Calculations on Y$_{4}$SbSe$_{3}$ [I4/mmm, no. 139] with r2SCAN+rVV10 yield an energy above hull of 14 meV/atom, a cohesive energy of 5.41 eV/atom, a states at Fermi level of 0.46 per eV per atom, an unenhanced Sommerfeld coefficient of 8.56 mJ/(mol K²), a density of 5.88 g/cm³ and a formation energy with spin-orbit coupling of -1.873 eV/atom.
Calculations on Mo$_{2}$AlN [P$\bar{6}$m2, no. 187] with PBEsol+DMFT yield an electronic heat capacity coefficient γ of 6.468 mJ/(mol K²).
Calculations on CsCuHfSe3 [Cmcm] with r2SCAN, harmonic yield a ratio of the lowest phonon gap's upper edge to its lower (1 if there is no gap) by r2SCAN of 1, a zero-point energy by r2SCAN of 22.4 meV per atom and a vibrational entropy at 298 K by r2SCAN of 254.4 J/(mol K).
Calculations on Bi$_{5}$Fe$_{2}$O$_{12}$ [C2/m, no. 12] with r2SCAN+U yield a vibrational entropy (50 K) of 51 J/(mol K), a vibrational entropy (100 K) of 146 J/(mol K), a vibrational entropy (200 K) of 332 J/(mol K), a vibrational entropy (298 K) of 483 J/(mol K), a vibrational entropy (600 K) of 785 J/(mol K) and a vibrational entropy (1000 K) of 1020 J/(mol K).
Calculations on Li3Ag2F4 [P3m1] with r2SCAN, quasi-harmonic to first order, at constant pressure, with the electrons' part, if any yield a heat capacity at constant pressure at 300 K by r2SCAN of 193.5 J/(mol K).
With r2SCAN, we obtain for HfFe2P2 [P21/m] an energy above hull of 119 meV/atom, a cohesive energy of 5.16 eV/atom, a states at Fermi level of 0.41 per eV per atom, an unenhanced Sommerfeld coefficient of 4.80 mJ/(mol K²), a density of 9.25 g/cm³ and a formation energy with spin-orbit coupling of -0.665 eV/atom.
With r2SCAN, we obtain for Ni$_{2}$IrPdAl$_{4}$ [R$\bar{3}$m, no. 166] an energy above hull of 37 meV/atom, a cohesive energy of 5.15 eV/atom, a states at Fermi level of 0.32 per eV per atom, an unenhanced Sommerfeld coefficient of 6.16 mJ/(mol K²), a density of 8.43 g/cm³ and a formation energy with spin-orbit coupling of -0.785 eV/atom.
Calculations on Ni$_{4}$GaP [Pmc2$_{1}$, no. 26] with r2SCAN yield an energy above hull of 53 meV/atom, a cohesive energy of 4.55 eV/atom, a states at Fermi level of 0.29 per eV per atom, an unenhanced Sommerfeld coefficient of 4.20 mJ/(mol K²) and a density of 8.16 g/cm³.
Calculations on HfTiPdCu [P4mm] with r2SCAN yield an energy above hull of 40 meV/atom, a cohesive energy of 5.14 eV/atom, a states at Fermi level of 0.53 per eV per atom, an unenhanced Sommerfeld coefficient of 5.04 mJ/(mol K²), a density of 10.22 g/cm³ and a formation energy with spin-orbit coupling of -0.383 eV/atom.
Calculations on Ca2BN2F [Pnma] with r2SCAN yield an isochoric heat capacity (50 K) of 13.2 J/(mol K), an isochoric heat capacity (100 K) of 49.2 J/(mol K), an isochoric heat capacity (200 K) of 93.6 J/(mol K), an isochoric heat capacity (298 K) of 112.2 J/(mol K), an isochoric heat capacity (600 K) of 133.8 J/(mol K) and an isochoric heat capacity (1000 K) of 142.2 J/(mol K).
Calculations on NbCo$_{4}$Pt [F$\bar{4}$3m, no. 216] (-1.5% (001) biaxial strain) with PBEsol+DMFT yield an electronic heat capacity coefficient γ of 64.26 mJ/(mol K²).
Calculations on ScNb$_{2}$B$_{6}$ [P6/mmm, no. 191] with r2SCAN yield a lowest optical phonon at the zone centre (negative if imaginary) of 228.7 cm⁻¹, a mean linear thermal expansion coefficient at 300 K of 5.340 10⁻⁶/K, a mean Grüneisen parameter at 300 K of 1.518, a heat capacity at constant pressure at 300 K of 142.38 J/(mol K) and an entropy at 298.15 K of 102.69 J/(mol K).
With r2SCAN, we obtain for HfAg$_{2}$ [I4/mmm, no. 139] an energy above hull of 87 meV/atom, a cohesive energy of 4.02 eV/atom, a states at Fermi level of 0.30 per eV per atom, an unenhanced Sommerfeld coefficient of 2.10 mJ/(mol K²), a density of 11.85 g/cm³ and a formation energy with spin-orbit coupling of 0.012 eV/atom.
Calculations on Y$_{2}$TiCo$_{2}$ [Immm, no. 71] with r2SCAN yield an energy above hull of 129 meV/atom, a cohesive energy of 4.56 eV/atom, a states at Fermi level of 0.69 per eV per atom, an unenhanced Sommerfeld coefficient of 8.20 mJ/(mol K²) and a density of 5.90 g/cm³.
With r2SCAN, we obtain for MnZn$_{2}$Ga [P4/mmm, no. 123] an energy above hull of 0.0 meV/atom, a cohesive energy of 2.38 eV/atom, a states at Fermi level of 0.31 per eV per atom, an unenhanced Sommerfeld coefficient of 2.88 mJ/(mol K²) and a density of 7.59 g/cm³.
Calculations on BP [P63mc] with r2SCAN, harmonic, at constant volume yield a harmonic heat capacity at 298 K by r2SCAN of 28.8 J/(mol K). Experiment gives BP (zincblende, F-43m) a heat capacity of 30.25 J/(mol K) (298.15 K).
With PBEsol+DMFT, we obtain for Hf2ZrMoSe8 [C2/m] an electronic heat capacity coefficient γ of 27.73 mJ/(mol K²).
With r2SCAN, we obtain for Ca$_{3}$Al$_{3}$N$_{5}$ [P$\bar{1}$, no. 2] an isochoric heat capacity (50 K) of 21 J/(mol K), an isochoric heat capacity (100 K) of 69 J/(mol K), an isochoric heat capacity (200 K) of 150 J/(mol K), an isochoric heat capacity (298 K) of 197 J/(mol K), an isochoric heat capacity (600 K) of 250 J/(mol K) and an isochoric heat capacity (1000 K) of 265 J/(mol K).
With r2SCAN+rVV10, we obtain for Ba$_{3}$Pd$_{4}$Bi$_{4}$ [Pmmm, no. 47] an energy above hull of 32 meV/atom, a cohesive energy of 3.90 eV/atom, a states at Fermi level of 0.29 per eV per atom, an unenhanced Sommerfeld coefficient of 7.5 mJ/(mol K²), a density of 8.75 g/cm³ and a formation energy with spin-orbit coupling of -0.728 eV/atom.
Calculations on LaBiSnO$_{6}$ [P$\bar{3}$1c, no. 163] with r2SCAN yield an isochoric heat capacity (50 K) of 36.0 J/(mol K), an isochoric heat capacity (100 K) of 80.1 J/(mol K), an isochoric heat capacity (200 K) of 143.1 J/(mol K), an isochoric heat capacity (298 K) of 177.3 J/(mol K), an isochoric heat capacity (600 K) of 210.6 J/(mol K) and an isochoric heat capacity (1000 K) of 219.6 J/(mol K).
Calculations on Ba$_{2}$AuScO$_{4}$ [P4/mmm, no. 123] with r2SCAN, harmonic yield a ratio of the lowest phonon gap's upper edge to its lower (1 if there is no gap) by r2SCAN of 1.09, a zero-point energy by r2SCAN of 46.9 meV per atom and a vibrational entropy at 298 K by r2SCAN of 235.2 J/(mol K).
Calculations on PdCrTiO$_{6}$ [P4$_{2}$nm, no. 102] with r2SCAN yield a vibrational entropy (50 K) of 5.4 J/(mol K), a vibrational entropy (100 K) of 26.1 J/(mol K), a vibrational entropy (200 K) of 85.5 J/(mol K), a vibrational entropy (298 K) of 143.1 J/(mol K), a vibrational entropy (600 K) of 274.5 J/(mol K) and a vibrational entropy (1000 K) of 382.5 J/(mol K).
Calculations on Zr$_{2}$RhIr [Cmcm, no. 63] with r2SCAN yield an energy above hull of 0.0 meV/atom, a cohesive energy of 6.93 eV/atom, a states at Fermi level of 0.37 per eV per atom, an unenhanced Sommerfeld coefficient of 3.52 mJ/(mol K²), a density of 10.86 g/cm³ and a formation energy with spin-orbit coupling of -0.939 eV/atom.
With PBEsol+DMFT, we obtain for a CoNiCu$_{3}$Al$_{5}$(110) slab [P4mm, no. 99] (film 6.2 angstroms in thickness) an electronic heat capacity coefficient γ of 17.29 mJ/(mol K²).
Calculations on Na$_{3}$NpO$_{4}$(OH)$_{2}$·2H$_{2}$O [P2$_{1}$/c, no. 14] with r2SCAN yield an isochoric heat capacity (50 K) of 59 J/(mol K), an isochoric heat capacity (100 K) of 139 J/(mol K), an isochoric heat capacity (200 K) of 227 J/(mol K), an isochoric heat capacity (298 K) of 277 J/(mol K), an isochoric heat capacity (600 K) of 349 J/(mol K) and an isochoric heat capacity (1000 K) of 387 J/(mol K).
Calculations on PbSi7 [Cmm2] with PET-OMAD-S (machine-learned potential) yield a lowest optical phonon at the zone centre (negative if imaginary) of 56.96 cm⁻¹, a mean linear thermal expansion coefficient at 300 K of 1.141 10⁻⁶/K, a mean Grüneisen parameter at 300 K of 0.158, a heat capacity at constant pressure at 300 K of 168.24 J/(mol K) and an entropy at 298.15 K of 208.32 J/(mol K).
With r2SCAN, we obtain for Ca$_{2}$ZrTiSi$_{2}$O$_{10}$ [P$\bar{1}$, no. 2] an isochoric heat capacity (50 K) of 32 J/(mol K), an isochoric heat capacity (100 K) of 106 J/(mol K), an isochoric heat capacity (200 K) of 218 J/(mol K), an isochoric heat capacity (298 K) of 282 J/(mol K), an isochoric heat capacity (600 K) of 358 J/(mol K) and an isochoric heat capacity (1000 K) of 382 J/(mol K).
Calculations on Nb$_{2}$CO$_{2}$ [R$\bar{3}$m, no. 166] with PBEsol+DMFT yield an electronic heat capacity coefficient γ of 2.555 mJ/(mol K²).
Calculations on GeSb$_{4}$Te$_{6}$S [P$\bar{3}$m1, no. 164] with r2SCAN+rVV10 yield an isochoric heat capacity (50 K) of 167 J/(mol K), an isochoric heat capacity (100 K) of 251 J/(mol K), an isochoric heat capacity (200 K) of 286 J/(mol K), an isochoric heat capacity (298 K) of 293 J/(mol K), an isochoric heat capacity (600 K) of 298 J/(mol K) and an isochoric heat capacity (1000 K) of 299 J/(mol K).
With PBEsol+DMFT, we obtain for FeCo3Si2 [C2/m] (C2/m order with 41% unlike pairs) an electronic heat capacity coefficient γ of 34.926 mJ/(mol K²).
Calculations on Ta$_{6}$HfRu [I4/mmm, no. 139] with PBEsol+DMFT yield an electronic heat capacity coefficient γ of 18.280 mJ/(mol K²).
Calculations on SrSn$_{2}$ [P6$_{3}$mc, no. 186] with r2SCAN yield an energy above hull of 0.0 meV/atom, a cohesive energy of 3.38 eV/atom, a states at Fermi level of 0.07 per eV per atom, an unenhanced Sommerfeld coefficient of 0.51 mJ/(mol K²), a density of 5.31 g/cm³ and a formation energy with spin-orbit coupling of -0.605 eV/atom.